Simulation summary

orthorhombic Ni2MnSe2 [Immm, orthorhombic] was studied in r²SCAN, where its volume of the unit cell (10 atoms) equals 182.8 Å³.
Within PET-OMAD-S (machine-learned potential), orthorhombic barium trisulfide [Aea2, orthorhombic] is found to have a volume of the unit cell (Z = 4) of 438.0 Å³.
Within MACE-MPA-0 (machine-learned potential), tetragonal Yb4As2O [I4/mmm, tetragonal] is found to have a volume of the unit cell (14 atoms) of 306.4 Å³.
tetragonal MnNi5Sn2N2 [I4/mmm, tetragonal] was studied in HSE, where its volume of the unit cell equals 237.9 Å³ and its number of atoms in the cell equals 20.
hexagonal SrMg3Pd2 [P6/mmm, hexagonal] was studied in OFR2, where its volume of the unit cell equals 128.6 Å³ and its number of atoms in the cell equals 6.
orthorhombic Bi3InSe6 [Cmc21, orthorhombic] was studied in GGA-PBEsol, where its volume of the unit cell (40 atoms) equals 1128 Å³.
rhombohedral Fe3Co3Si2 [R3m, rhombohedral] was studied in GGA-PBEsol, where its volume of the unit cell (hexagonal axes) equals 258.4 Å³ and its number of atoms in the cell equals 24.
Within r²SCAN, Ca4RuGa [C2/c] is found to have a volume of the unit cell of 652.8 Å³ and a number of atoms in the cell of 24.
antifluorite lithium selenide was studied in PET-MAD (a learned potential that was trained on r²SCAN), at its own relaxed structure and not DFT's, where its volume of the unit cell (12 atoms) equals 214.3 Å³ and its volume per atom equals 17.86 Å³.
MnZrBr6 [P-31c] was studied in r²SCAN+U+rVV10, where its volume of the unit cell equals 479.7 Å³ and its number of atoms in the cell equals 16.
Within r²SCAN, hexagonal CaCuAs [P63/mmc, hexagonal] is found to have a volume of the unit cell of 119.0 Å³ and a number of formula units Z of 2.
tetragonal SrAgSeH [P4/nmm, tetragonal] was studied in PET-MAD-S 1.6 (machine-learned potential), where its volume of the unit cell equals 159.7 Å³, its number of atoms in the cell equals 8 and its volume per atom equals 19.96 Å³.